Simulation summary

formula & space group & theory & remark & energy of formation [eV per atom] \\
\hline
Ni4BiSn2Sb & I4/mmm & rev-vdW-DF2 & doubtful: it includes the strain energy of another functional's geometry & 0.07 \\
AlS & R3m & r²SCAN+rVV10 & - & -1.02 \\
CoNi$_{2}$ & C2/m, no. 12 & r2SCAN & - & 0.00 \\
KBaTaS$_{4}$ & P2$_{1}$/m, no. 11 & r²SCAN+rVV10 & - & -1.70 \\
HgUO4 & P21/c & r2SCAN & - & -2.30 \\
In$_{2}$AsSb & Pmm2, no. 25 & r2SCAN & - & -0.30 \\
Nb$_{3}$Ru & Pm$\bar{3}$n, no. 223 & r2SCAN & - & -0.25 \\
La$_{2}$AgAu$_{4}$Ge$_{3}$ & P$\bar{4}$m2, no. 115 & r2SCAN & - & -0.60 \\
Sc$_{5}$HfZr$_{2}$ & Pbam, no. 55 & r2SCAN & - & 0.07 \\
Zr$_{2}$Te$_{3}$F$_{2}$ & P$\bar{1}$, no. 2 & r²SCAN+rVV10 & - & -2.08 \\
LaBiS & P4/nmm & r²SCAN+rVV10 & - & -1.73 \\
Ta$_{5}$MoC$_{5}$ & P1, no. 1 & r2SCAN & - & -0.65 \\